[GGA-PBEsol] titanium tantalum oxide TiTaO4 in No. 13: unit cell volume (Z = 2) = 132.5 Å³
[r²SCAN] Ba3Co in Cmmm: unit cell volume = 378.9 Å³, number of atoms in the cell = 8, volume per atom = 47.36 Å³
[PET-OMat-S (machine-learned potential)] MnRu3 in Pmmn: unit cell volume = 105.0 Å³, number of formula units Z = 2
[vdW-DF2] V2AgPd5 intermetallic in No. 139 (remark: not the ground state): unit cell volume = 266.1 Å³, number of formula units Z = 2
[r²SCAN] rubidium potassium mercury fluoride Rb4KHg3F12 in No. 229: unit cell volume = 768.8 Å³, number of atoms in the cell = 40
[AM05] ZrAg5Sb in P4/mmm: unit cell volume (Z = 1) = 139.5 Å³
[r2SCAN+rVV10] sodium nickel selenide NaNiSe2 in No. 166: unit cell volume (hexagonal axes) = 231.1 Å³, number of formula units Z = 3
[GGA-PBEsol] titanium niobium boride Ti3NbB4 in No. 8: unit cell volume (Z = 2) = 169.6 Å³, volume per atom = 10.60 Å³
[r²SCAN] AgGaTe2 in I-42d: unit cell volume = 491.2 Å³, number of atoms in the cell = 16
[PET-OMat-S (machine-learned potential)] MoTi3C2As2 in No. 156: unit cell volume (8 atoms) = 106.3 Å³, volume per atom = 13.29 Å³
[MS2] LiO4Cl in I-42m: unit cell volume = 141.8 Å³, number of atoms in the cell = 12
[PET-MAD-S 1.6+D3(BJ) (machine-learned potential)] rubidium sodium scandium sulfide RbNaSc2S4 in No. 187: unit cell volume (8 atoms) = 174.9 Å³
[HSE] Bi4GeTe7 in No. 164: unit cell volume (Z = 1) = 416.4 Å³
[PET-MAD-S 1.6+D3(BJ) (machine-learned potential)] AgLaSeTe in No. 160 (remark: doubtful: it relaxed to a cell whose proportions differ from the given one's by over 8%): unit cell volume (hexagonal axes, 12 atoms) = 336.9 Å³, volume per atom = 28.08 Å³
[PET-OMat-S (machine-learned potential)] tungsten aluminum indium oxide W2AlInO8 in No. 8 (remark: doubtful: it relaxed to a cell whose proportions differ from the given one's by over 8%): unit cell volume = 277.2 Å³, number of formula units Z = 2, volume per atom = 11.55 Å³
[GGA-PBEsol] rubidium platinum sulfide Rb2PtS2 in No. 71: unit cell volume = 256.1 Å³, number of atoms in the cell = 10
[DFT-LDA] normal spinel magnesium orthostannate: unit cell volume = 615.0 Å³, number of formula units Z = 8
[rev-vdW-DF2] Al4B2N3Sb3 in No. 156: unit cell volume = 190.6 Å³, number of atoms in the cell = 12, volume per atom = 15.88 Å³
[r²SCAN] barium copper thorium selenide Ba2Cu2ThSe5 in No. 12: unit cell volume (20 atoms) = 537.4 Å³, volume per atom = 26.87 Å³
[WC] 2H-silver gallate: unit cell volume (Z = 2) = 96.99 Å³
[PET-OMAD-S (machine-learned potential)] HfAg5 in P4/mmm: unit cell volume = 104.1 Å³, number of formula units Z = 1
[r2SCAN+rVV10] BaAgTeCl in P4/nmm: unit cell volume (8 atoms) = 228.9 Å³
[MACE-MPA-0 (machine-learned potential)] Ba2Ag intermetallic in No. 139: unit cell volume = 270.7 Å³, number of atoms in the cell = 6
[r²SCAN] potassium gold oxide K3AuO2 in No. 136: unit cell volume = 267.7 Å³, number of atoms in the cell = 12